Simulation summary

Q: What does r²SCAN+U give for a random alloy of MoₓGe₁₋ₓO₂ (x = 0.75) [P4₂/mnm, no. 136]?
A: The mean absolute spin magnetic moment within Mo atomic spheres is 1.18 μB.

Task: estimate the r²SCAN+U result for a random alloy of NiₓCu₁₋ₓNb₂O₆ (x = 0.667) [Pbcn, no. 60] (remark: The cell didn't keep the structure that is given, since the atoms of one kind of site moved 0.08 Å together, so its values are those of a distorted form).
Answer: mean absolute spin magnetic moment within Cu atomic spheres 0.71 μB and mean absolute spin magnetic moment within Ni atomic spheres 1.70 μB